Calculated properties

According to r2SCAN+rVV10, amorphous Sn75W15In10 oxide (remark: a learned potential made the glass) has a dens. of 6.74 g/cc.

At the DFT-HSE06 level, Ge_C in 4H-SiC (Wyckoff site 2b, x = 1/3, y = 2/3, z = 0.44) shows a photoluminescence linewidth at room temperature for recombination of a conduction-band electron with the defect in charge state +1 of 0.40 eV.

At the HSE06 + spin-orbit coupling level, Bi2TeS5 in Cmcm shows an intrinsic Seebeck coefficient at room temperature of -489 μV/K, an intrinsic Seebeck coefficient at 600 K of -326 μV/K and an intrinsic Seebeck coefficient at 900 K of -247 μV/K.

At the r2SCAN with HSE06 band edges level, N_O in NASICON-type RbZr2(PO4)3 (at (0.05, 0.21, 0.2), Wyckoff 36f, defect E_form minimized over allowed chemical potentials) shows a formation energy (E_F = E_g/2) of 1.88 eV.

According to DFT-r2SCAN, Pt2CuGa in #123 has a distance between the nearest platinum and copper atoms of 2.66 angstrom and a distance between the nearest platinum and gallium atoms of 2.66 angstrom.

At the MACE-MPA-0 (machine-learned potential) level, Mg2Cd2HgSe5 in #44 shows a formation energy of -0.79 eV/atom.

According to r2SCAN + spin-orbit coupling, Tl4SnTe3 in #140 has a valence-band spin splitting of 0.00 meV, a valence-band spin-splitting coefficient α of 0.00 eV Å, a conduction-electron spin splitting of 0.00 meV and a spin-splitting parameter α of the conduction band of 0.00 eV Å.

According to DFT-r2SCAN, In5AlP5As in #156 has a formation energy of -0.41 eV/atom.

At the r2SCAN+rVV10 with HSE06 band edges level, O_Cl in TaI2Cl3 in #2 (2i site, fractional coordinates 0.1, 0.78, 0.61, in equilibrium with the competing phases the host would decompose into) shows a ΔE_f(q = +1) with the Fermi energy at the VBM of 1.57 eV, a ΔE_f(q = 0) with the Fermi energy at the VBM of 1.79 eV and a ΔE_f(q = -1) with the Fermi energy at the VBM of 2.92 eV.

At the DFT-r2SCAN level, beta-BaP2O6 (T = 600 K) shows a median velocity of phonons carrying heat along the worst-conducting direction of 1.8 km/s and a median τ_ph (heat carriers, lowest-κ direction) of 1.9 ps.

According to DFT-r2SCAN, NiPtCu in #129 has an EFG V_zz (Ni) of 0.91 ×10²¹ V/m², a (V_xx − V_yy)/V_zz at the Ni site of 0.00, a Ni quadrupolar coupling magnitude of 3.56 MHz, a highest Ni NQR frequency of 1.78 MHz and an EFG V_zz (Cu) of -0.02 ×10²¹ V/m².

At the r2SCAN with HSE06 band edges level, an ErPt3 contact to ZnO(0001) (remark: this method failed its lab check; 4f levels left out) shows an E_c − E_F at the interface of -0.47 eV and an E_F − E_v at the interface of 2.97 eV.

At the DFT-r2SCAN level, Zr2Al3C4 in #194 (remark: has imaginary modes) shows a lowest phonon frequency ω_min (imaginary shown as negative) of -63 cm⁻¹ and a max. phonon frequency of 841 cm⁻¹.

At the r2SCAN + spin-orbit coupling level, CdAl4As4S in #160 shows an intrinsic Seebeck coefficient at 900 K of -556 μV/K.

According to r2SCAN+rVV10 shifted to the HSE06 gap, SrCu2Te2 in P-3m1 has an ordinary refractive index at 589 nm of 3.27 and an index of refraction along c at a wavelength of 589 nm of 3.29.

According to DFT-r2SCAN, MnPd4 in #87 has a mean atomic volume of 14.9 Å³ per atom.